Calculated properties

At the r2SCAN level, NaSmTiO4 (P4/nmm) shows a mean Bader charge on sodium atoms of 0.89 e, a mean Bader charge on samarium atoms of 2.18 e, a mean Bader charge on titanium atoms of 2.28 e and a mean Bader charge on oxygen atoms of -1.34 e.

At the r2SCAN level, LaP5 (P21/m) shows a C46 of -11.5 GPa.

According to r2SCAN, CrB-type ScSi (Cmcm) has a bulk elastic modulus of 107 GPa.

At the r2SCAN+rVV10 level, Sc3BO6 (Cmc21) shows a formation energy of -3.57 eV atom⁻¹.

At the r2SCAN level, PdAuSe4 (P2/m) shows a lightness in the CIE L*a*b* color space of 73, a CIELAB a* (+ red, − green) of 0.00, a b* value of -1 and a chroma (C*ab) of 1.

At the r2SCAN level, La2Cu2AsO2S (P4mm) shows a lightness in the CIE L*a*b* color space of 53, a CIELAB a* (+ red, − green) of -5, a b* value of -3 and a chroma (C*ab) of 6.

At the PBEsol level, CaRuO4 (I41/amd) shows an E_onset (α = 10 μm⁻¹) of 0.787 eV, a R(589 nm) of 17.25 %, a RI at 589 nm of 2.369, an extinction coefficient κ (λ = 589 nm) of 0.318, a RI at 193 nm of 1.843 and an extinction coefficient κ (λ = 193 nm) of 1.159.

At the HSE06 level, Ga_{B} in LaMn2BSi2 (P4/mmm) (site fraction 1/4) (remark: doubtful: it includes the strain energy of another functional's geometry) shows a substitutional energy of -3.53 eV.

At the HSE06 level, RbCa2Cl5 (Immm) (+2.4% shear deformation between [010] and [100]) shows a frequency of the lowest Γ-point optical mode (negative values denote imaginary frequencies) of 32.48 cm-1.

At the r2SCAN level, TiRh4Pt4 (Cm) shows an imaginary dielectric function ε2 (interband only) at 3 eV of 18 and an imaginary dielectric function ε2 (interband only) at 5 eV of 5.4.

At the r2SCAN + SOC level, electrons in InGa2AlO6 (C2/c) shows a thermoelectric power at 600 K and a carrier density of 1e+18 cm⁻³ of -424 μV/K, a thermoelectric power at 600 K and a carrier density of 1e+19 cm⁻³ of -232 μV/K and a thermoelectric power at 600 K and a carrier density of 1e+20 cm⁻³ of -81 μV/K.

According to r2SCAN+rVV10, K2Th2S5 (Cmce) has a calculated VBM–CBM gap of 1.54 eV.

According to r2SCAN, CePdAl3 (I4mm) has a formation energy of -0.69 eV atom⁻¹.

According to HSE06, CsAg2InBr6 (R3) has a calculated VBM–CBM gap of 2.22 eV.

According to r2SCAN+rVV10, IrZn2Sb (Pmn21) has a cell volume per atom of 17.3 Å^3/atom.

At the r2SCAN+rVV10 level, Sr2ZnAl (R3m) shows a saturation magnetization of 0.014 T and a spin polarization at the Fermi level of 3 %.